At the DFT (PBE) level, Ti2CaSrO6 (P4/mmm, No. 123) shows a volume of the conventional unit cell of 119.4 Å³ and a number of atoms in the cell of 10.
At the DFT (r2SCAN) level, CaPt3Cu2 (P6/mmm) shows a cell volume V (Z = 1) of 101.4 Å³.
According to DFT (r2SCAN), Ni15Co4Ta (P4/mmm, No. 123) has a unit cell volume (Z = 1) of 219.0 Å³ and a volume per atom of 10.95 Å³.
At the DFT (r2SCAN) level, monoclinic Ni3Ta shows a volume of the conventional unit cell (Z = 4) of 192.8 Å³.
According to MACE-MPA-0 (machine-learned potential), ZrSn6 (Fm-3m) has a cell volume V (Z = 4) of 763.6 Å³.
According to MACE-MPA-0 (machine-learned potential), Fe5Zn (Cmmm) has a unit-cell volume (Z = 2) of 145.6 Å³.
According to DFT (PBE), SnZnN2 (P3m1, No. 156) has a unit cell volume (Z = 1) of 56.29 Å³.
According to DFT (r2SCAN), LaSrTeSe (R3m, No. 160) has a unit cell volume (hexagonal axes, Z = 3) of 388.8 Å³.
At the PET-OMAD-S (machine-learned potential) level, CuRuMg2 (P4/mmm, No. 123) shows a unit-cell volume of 58.54 Å³ and a number of formula units Z of 1.
At the DFT (r2SCAN) level, ZnPd3Ag2 (P4/mmm, No. 123) shows a conventional cell volume (6 atoms) of 92.06 Å³ and a volume per atom of 15.34 Å³.
According to HSE06+D3, InKBr4 (Pnna, No. 52) has a unit cell volume of 815.5 Å³ and a number of atoms in the cell of 24.
According to PET-MAD-S 1.6 (machine-learned potential), cubic Laves phase Cu2Mg has a cell volume V of 336.7 Å³ and a number of formula units Z of 8.
At the DFT (PBEsol) level, Cu4Ce4O4Te3S (I4mm, No. 107) shows a cell volume V (32 atoms) of 573.1 Å³.
At the DFT (PBEsol) level, Co2ZrY2 (Immm, No. 71) shows a unit-cell volume of 196.5 Å³, a number of formula units Z of 2 and a volume per atom of 19.65 Å³.
At the r2SCAN+rVV10 level, Ba2MgZr3O9 (P4/mmm) shows a cell volume V (15 atoms) of 215.1 Å³ and a volume per atom of 14.34 Å³.
At the OFR2 level, Au2Ba (P6/mmm, No. 191) shows a cell volume of 82.13 Å³ and a number of formula units Z of 1.
At the r2SCAN+rVV10 level, Sn4AgRu (I4/mcm, No. 140) shows a unit cell volume of 506.2 Å³ and a number of atoms in the cell of 24.
According to PET-MAD-S 1.6 (machine-learned potential), Al7Ru (Cmmm, No. 65) has a unit cell volume (Z = 2) of 237.7 Å³.
According to r2SCAN-L, VSrF6 (R-3m, No. 166) has a volume of the unit cell (hexagonal axes) of 303.4 Å³ and a number of formula units Z of 3.
According to r2SCAN+rVV10, K4Cu3Br10 (I4/mmm) has a conventional cell volume (34 atoms) of 928.5 Å³.
According to DFT (r2SCAN), GaInAg2Sc4 (R-3m, No. 166) has a unit cell volume (hexagonal axes) of 487.7 Å³ and a number of atoms in the cell of 24.
According to hybrid DFT (HSE06), CoAgGaSe2S (P1) (remark: not the ground state) has a conventional cell volume of 277.6 Å³ and a number of formula units Z of 2.
According to vdW-DF2, PoSe2 (C2/m) has a volume of the conventional unit cell (Z = 4) of 402.0 Å³ and a volume per atom of 33.50 Å³.
At the DFT (PBEsol) level, Pb2TiLiO6 (I4/m, No. 87) shows a unit-cell volume (20 atoms) of 234.1 Å³ and a volume per atom of 11.71 Å³.
At the DFT (PBEsol) level, NaKTeBrCl5 (P1, No. 1) shows a volume of the unit cell of 286.8 Å³ and a number of atoms in the cell of 9.
According to r2SCAN+SOC, Pd2LaBa (P4/mmm, No. 123) has a volume of the unit cell of 107.9 Å³, a number of formula units Z of 1 and a volume per atom of 26.96 Å³.
According to DFT (r2SCAN), ErNb4C5 (I4/m) has a unit cell volume of 237.0 Å³ and a number of formula units Z of 2.
At the DFT (PBEsol) level, BaSrCu2Sb2 (Imm2) shows a volume of the unit cell of 639.8 Å³ and a number of formula units Z of 4.
According to DFT (r2SCAN), Ruddlesden–Popper TiSmNaO4 (P4/nmm, No. 129) has a unit-cell volume (14 atoms) of 177.1 Å³.
At the r2SCAN+rVV10 level, Al4BSb5 (Imm2) shows a cell volume (Z = 2) of 535.0 Å³.
At the SevenNet-0 (machine-learned potential) level, β-Si3N4 (P63/m, No. 176) shows a cell volume V (14 atoms) of 148.9 Å³ and a volume per atom of 10.63 Å³.
At the DFT (r2SCAN) level, Al2Fe2Si3 (P-1, No. 2) shows a unit cell volume of 202.6 Å³, a number of formula units Z of 2 and a volume per atom of 14.47 Å³.